Computed values

Sr₄Ag₅Zn₂ (P2/m) / r2SCAN / Fermi-level DOS projected onto Sr 4d orbitals (per eV per Sr atom): 0.59 / Fermi-level DOS projected onto Ag 4d orbitals (per eV per Ag atom): 0.026 / Fermi-level DOS projected onto Zn 3d orbitals (per eV per Zn atom): 0.006